Computed values

Compound, Symmetry, Case, Functional, Remark, Result
Mg₂ZnMoO₆, R3, valence-band holes, r2SCAN + spin-orbit coupling, -, (S²σ/τ)_max at T = 300 K 20 ×10¹⁰ W/(m K² s); (S²σ/τ)_max at T = 600 K 40 ×10¹⁰ W/(m K² s); (S²σ/τ)_max at T = 900 K 49 ×10¹⁰ W/(m K² s)
SrCrMnP₂, I4̄m2, -, DFT (r2SCAN), -, density of states at the Fermi level 0.24 per eV per atom
V₃MoRu₂, P4/mmm, -, r2SCAN + spin-orbit coupling, -, orbital contribution to the Ru magnetic moment with spins oriented along the c axis 0.007 μB
TaIrZn, Cmcm, -, DFT (r2SCAN), -, calculated Eg 0.00 eV
Au₃TiTe₄, P4̄3m, -, PBEsol + spin-orbit coupling, -, electron–phonon mass-enhancement parameter λ 0.54; share of the total EPC constant due to the three lowest-frequency phonon branches 22 %; superconducting critical temperature Tc 0.70 K; superconducting Tc from anisotropic theory 0.75 K; superconducting transition temperature from the McMillan formula 0.86 K; critical temperature Tc estimated with the Allen–Dynes equation 0.88 K
LaRu₂Sb₂, -, "(101)-oriented slab, about 8 Å thick (on the ordered crystal's own axes)", DFT-PBEsol, -, workfunction 4.54 eV
amorphous Si50H33N17 at 1.855 g/cm³, -, -, r2SCAN+rVV10, a learned potential made the glass; this method failed its lab check; its conductivities tend to be low, kAF (T = 100 K) 0.270 W/(m K); kAF (T = 150 K) 0.355 W/(m K); kAF (T = 200 K) 0.408 W/(m K); kAF (T = 250 K) 0.443 W/(m K); kAF (T = 400 K) 0.496 W/(m K); kAF (T = 500 K) 0.512 W/(m K)
Y4NS3, I4/mmm, -, DFT (r2SCAN), -, absorptive part of the interband relative permittivity at 3 eV 1.0; absorptive part of the interband relative permittivity at 5 eV 4.7